Calculated properties

BeSiO3 (Ibam, orthorhombic) by r2SCAN, quasi-harmonic to first order, at constant pressure, with the electrons' part, if any -> r2SCAN isobaric heat capacity at 300 K 71.5 J/(mol K)